DFT results

- AlGa3AsSb3 (Cm): GGA-PBEsol volume of the conventional unit cell (16 atoms) 436.5 Å³
- ordered InAs₀.₂₅P₀.₇₅ (#121): r²SCAN cell volume 422.6 Å³, number of atoms in the cell 16
- RbBaSbCl6 (P312): HSE unit-cell volume (Z = 1) 345.9 Å³
- Rb₂NiMnBr₆ (#225): r2SCAN+U+rVV10 unit cell volume (Z = 4) 1136 Å³
- Pb₂LaSbO₆ (#148): r²SCAN conventional cell volume (hexagonal axes) 469.2 Å³, number of formula units Z 3
- ordered In₀.₅Sc₀.₅N (#122): optB86b-vdW cell volume V 241.3 Å³, number of atoms in the cell 16, volume per atom 15.08 Å³
- InGa4PAs4 (R3m): r2SCAN+D4 volume of the conventional unit cell (hexagonal axes) 691.8 Å³, number of formula units Z 3, volume per atom 23.06 Å³
- B₆As₃PSb₂ (#1): PET-OMat-S (machine-learned potential) unit cell volume 179.1 Å³, number of atoms in the cell 12, volume per atom 14.92 Å³
- Mn₃O₄ (#227): r²SCAN (remark: doubtful) unit cell volume (Z = 8) 621.2 Å³, volume per atom 11.09 Å³
- NbSi (Cmmm): GGA-PBEsol cell volume 61.76 Å³, number of atoms in the cell 4
- Ba₂TeI₃ (#2): r2SCAN+rVV10 unit cell volume 510.7 Å³, number of atoms in the cell 12
- YLuAgO₂ (#107): MACE-MPA-0 (machine-learned potential) unit-cell volume (Z = 2) 180.6 Å³
- Ge₄S₇Se (#156): PBE+D3 unit cell volume 244.4 Å³, number of formula units Z 1
- Ge₂GaSbTe₅ (#8): rev-vdW-DF2 unit cell volume (18 atoms) 540.0 Å³, volume per atom 30.00 Å³
- inverse perovskite Ba₃PbO: MACE-MPA-0 (machine-learned potential) unit cell volume 169.5 Å³, number of atoms in the cell 5
- AgCu2AuSn2 (I4mm): PET-OMat-S (machine-learned potential) volume of the conventional unit cell (Z = 2) 224.7 Å³